DFT results

SCAN predicts that B14C [P1] has a unit cell volume (15 atoms) of 109.5 Å³.
PBEsol predicts that Al3BP3Sb [Pmm2] has a unit cell volume of 317.3 Å³ and a number of formula units Z of 2.
r2SCAN gives PbSiO4 [I41/amd] a unit cell volume of 278.6 Å³ and a number of atoms in the cell of 24.
r2SCAN gives Co2NiGaSn2 [Cmmm] a unit cell volume (Z = 2) of 194.9 Å³ and a volume per atom of 16.24 Å³.
r2SCAN gives Sr2AgAs [Fm-3m] a unit cell volume of 449.9 Å³ and a number of atoms in the cell of 16.
PET-OMAD-S (machine-learned potential) gives B4SbP3 [P-43m] a unit cell volume (Z = 1) of 103.4 Å³.
r2SCAN gives LiAgTe [Cmme] a unit cell volume of 324.3 Å³, a number of atoms in the cell of 12 and a volume per atom of 27.02 Å³.
r2SCAN predicts that AcNiH4 [P21/m] has a unit cell volume of 130.2 Å³ and a number of atoms in the cell of 12.
Stillinger-Weber (force field) gives ordered Cd0.5Zn0.5Se0.5Te0.5 [P3m1] a unit cell volume of 111.3 Å³ and a number of atoms in the cell of 4.
r2SCANh gives MnV5O12 [Pm] a unit cell volume of 173.2 Å³ and a number of formula units Z of 1.
PBE gives AlNbO4 [P-4m2] a unit cell volume (Z = 1) of 60.44 Å³.
r2SCAN+rVV10 gives Sn2WMoSe8 [P3m1] a unit cell volume (12 atoms) of 277.5 Å³.
PBEsol predicts that CaZn5Te6 [P-31m] has a unit cell volume (Z = 1) of 292.1 Å³ and a volume per atom of 24.34 Å³.
r2SCAN predicts that BaPbLaI7 [C2/m] has a unit cell volume of 2744 Å³ and a number of atoms in the cell of 40.
r2SCAN predicts that YAcS3 [Pnma] has a unit cell volume of 491.6 Å³, a number of formula units Z of 4 and a volume per atom of 24.58 Å³.
rVV10 gives ReWZr2S8 [P3m1] a unit cell volume (Z = 1) of 247.6 Å³.
PBEsol gives TiHfCN [R3m] a unit cell volume (hexagonal axes) of 129.0 Å³ and a number of formula units Z of 3.
revPBE0 predicts that Li2CrOBr5 [Cm] (remark: doubtful: it relaxed to a cell whose proportions differ from the given one's by over 8%) has a unit cell volume (18 atoms) of 581.0 Å³ and a volume per atom of 32.28 Å³.
PET-MAD-S 1.6+D3(BJ) (machine-learned potential) predicts that YSc2InN4 [P2/m] has a unit cell volume (Z = 1) of 98.86 Å³.
PET-MAD-S 1.6 (machine-learned potential) gives Ba3In2As4 [C2/m] a unit cell volume of 570.2 Å³ and a number of formula units Z of 2.
r2SCAN+rVV10 predicts that Na2SrP2S6·8H2O [C2/c] has a unit cell volume (Z = 4) of 1735 Å³.
r2SCAN+D3(BJ) predicts that HfZrMo2O10 [P-1] has a unit cell volume of 218.0 Å³ and a number of formula units Z of 1.
r2SCAN+U gives MnFeF6 [C2/c] a unit cell volume of 803.8 Å³, a number of atoms in the cell of 64 and a volume per atom of 12.56 Å³.
LDA gives CuMnSb [I-4m2] a unit cell volume (Z = 2) of 101.9 Å³.